According to Meep, on r²SCAN with the gap of HSE06, BCl₁₂Sc₇ (R3) has a wire-grid extinction ratio at 248 nm of 8.8 dB and a wire-grid transmittance at 248 nm of 66 %.
According to an index that was given by hand, NiO₃Pd (R3̄) (gap: HSE06, wavelength: 248, period: 100, width: 30, height: 150) (remark: with an index that was given by hand) has a wire-grid extinction ratio at 248 nm of 55.4 dB, a wire-grid transmittance at 248 nm of 41 %, a film's refractive index n at 248 nm of 2.81 and a film's extinction coefficient k at 248 nm of 1.55.
At the Meep, on r²SCAN+U with the gap of HSE06 level, O₇Si₂Ti₂ (C2/m) shows a wire-grid extinction ratio at 248 nm of 1.3 dB and a wire-grid transmittance at 248 nm of 94 %.